{"compound": "Co2BiAsS2", "space_group": "P21", "method": "DFT-r2SCAN", "conventional cell volume [Å³]": 192.9, "number of formula units Z": 2, "volume per atom [Å³]": 16.08}
{"compound": "hexagonal LaBr3", "method": "MACE-MPA-0+D3(BJ) (machine-learned potential)", "unit cell volume (8 atoms) [Å³]": 244.2}